formula  symmetry  case  theory  result
Bi6AuPd  R-3  (11-20) surface plane, d_slab = 7.0 Å  r²SCAN  density of states within about 0.2 eV of the Fermi level 0.299 states/eV per atom
IrLaGeN  P4/nmm  -  GGA-PBEsol  density of states within about 0.2 eV of the Fermi level 0.357 states/eV per atom; shear modulus (Hill average) 71.95 GPa; Young's modulus (Hill average) 187.3 GPa; elastic constant C11 220.4 GPa; elastic constant C12 110.4 GPa; elastic constant C13 115.6 GPa
Al2CoHf  Cmcm  (0 0 1) surface plane, d_slab = 6.6 Å  HSE06  density of states within about 0.2 eV of the Fermi level 0.480 states/eV per atom
AlMn3Cr2  P4/mmm  -  revTPSS  density of states within about 0.2 eV of the Fermi level 0.616 states/eV per atom
Ga3Ru5  Cmmm  -  r²SCAN  density of states within about 0.2 eV of the Fermi level 0.536 states/eV per atom; spin polarisation near the Fermi level -11.23 %; largest spin moment on one atom 1.584 μB
HgZr2Mg2  I4/mmm  -  LDA  density of states within about 0.2 eV of the Fermi level 0.931 states/eV per atom
A15 Nb3Si  Pm-3n  +2.4% [001] uniaxial strain, lateral dimensions fixed  HSE06  density of states within about 0.2 eV of the Fermi level 0.761 states/eV per atom
ordered Zr0.5Ti0.5B2  P6/mmm  -  r²SCAN+rVV10  density of states within about 0.2 eV of the Fermi level 0.119 states/eV per atom; Drude plasma energy (mean over directions) 4.097 eV; Drude plasma energy (in the basal plane) 4.279 eV; Drude plasma energy (along c) 3.706 eV; resistivity times mean free path, ρλ (mean over directions) 22.65 10⁻¹⁶ Ω m²; resistivity times mean free path, ρλ (in the basal plane) 20.22 10⁻¹⁶ Ω m²
AlMn3Ta2  Cmmm  (001) in-plane biaxial strain of +1.2%  r²SCAN  density of states within about 0.2 eV of the Fermi level 0.473 states/eV per atom; spin polarisation near the Fermi level -82.84 %; largest spin moment on one atom 1.109 μB
TiRhAs  P-62m  (10-10) surface, 11.1 Å film  r²SCAN  density of states within about 0.2 eV of the Fermi level 0.804 states/eV per atom
RhLa2  Fm-3m  -  WC+SOC  density of states within about 0.2 eV of the Fermi level 1.050 states/eV per atom; mean Fermi velocity 4.108 10⁵ m/s
YPd  Cmcm  -  GGA-PBEsol  density of states within about 0.2 eV of the Fermi level 0.664 states/eV per atom; mean Fermi velocity 4.818 10⁵ m/s; shear modulus (Hill average) 30.08 GPa; Young's modulus (Hill average) 81.39 GPa; Poisson's ratio (Hill average) 0.353; longitudinal speed of sound in a polycrystal 4.193 km/s